Calculations on cubic F6K2NiZn in Fm-3m, cubic with r²SCAN+U yield a net magnetization of 0.00 Bohr magnetons per atom.
With r²SCAN shifted to the HSE06 gap, we obtain for hexagonal CrLa3O6S3W in P63/m, hexagonal a refractive index for 589 nm light polarised normal to the c axis of 2.58 and a refractive index for 589 nm light polarised parallel to the c-axis of 2.74.
With r²SCAN with HSE06 band edges, we obtain for a magnesium vacancy in tetragonal Mg2S4SeZn3 in I-4m2, tetragonal (remark: further charges may be stable) an emission linewidth at 300 K for electron capture by the -1 charge state of 0.37 eV.
Calculations on La3Zn3Al2 in Cmcm with DFT (r2SCAN) yield an unscreened intraband plasma energy of 2.34 eV, a lowest principal unscreened plasma frequency of 2.19 eV, a lowest plasmon energy of 12.18 eV, a quasi-static Q_LSPR (−ε1/ε2) at 633 nm of 0.12, a solar absorptance of an opaque sample of 40 % and a T_lum (film thickness 10 nm) of 20 %.
With r²SCAN with HSE06 band edges, we obtain for a substitutional zinc impurity at the gallium site in inverse spinel magnesium gallate in Imma, orthorhombic (4e (0, 0.25, 0.63)) (remark: further charges may be stable) a 0–0 transition energy for electron capture starting from charge state 0 of 3.02 eV, a Franck–Condon shift for electron capture at charge 0 of 1.15 eV, a ⟨ħω⟩ (e⁻ capture, initial q = 0) of 60 meV, a lower bound to the Huang-Rhys S factor for electron capture at a centre in charge state 0 of 19.4, a classical barrier for electron capture by multiphonon emission at a center of charge 0 of 0.76 eV and an emission peak energy for radiative electron capture in charge state 0 of 1.87 eV.
With DFT (r2SCAN), we obtain for tetragonal As2Ni4Sb2Zr3 in I-42m, tetragonal a highest infrared-active longitudinal optical mode frequency of 268 1/cm.
With r²SCAN+SOC, we obtain for Ba2Ag2TeSF2 in P4mm an intrinsic a-axis conductivity per unit relaxation time (σa/τ) at T = 900 K of 0.00022 ×10¹⁸ per Ω m s and a σcc/τ at zero doping and T = 900 K of 0.00011 ×10¹⁸ per Ω m s.
Calculations on orthorhombic IrSiY in Pnma, orthorhombic with DFT (r2SCAN) yield an E_form of -1.14 eV atom⁻¹.
With the study of a defect (r²SCAN+rVV10, against HSE06's band edges), we obtain for hydrogen in an interstitial position in monoclinic indium monoselenide a defect formation energy at mid-gap under the most favorable growth conditions of 1.80 eV.
With DFT (r2SCAN), we obtain for orthorhombic AuRh3Zn4 in Pmmm, orthorhombic a worst-axis ρ0λ of 14.8 ×10⁻¹⁶ Ω m².
With DFT (r2SCAN), we obtain for trigonal F6KLiPb in P-31c, trigonal an electron effective mass of 1.30 m_e.
With r²SCAN+rVV10, we obtain for BaAlBrCl4 in C2/m a modulus of the aluminum nuclear quadrupole coupling e²Qq/h of 4.36 MHz, a maximum aluminum nuclear quadrupole resonance (NQR) frequency of 1.21 MHz, a Vzz at the Br nucleus of 3.84 ×10²¹ V/m², a quadrupole asymmetry parameter for bromine of 0.08, a modulus of the bromine nuclear quadrupole coupling e²Qq/h of 28.7 MHz and a maximum bromine nuclear quadrupole resonance (NQR) frequency of 14.4 MHz.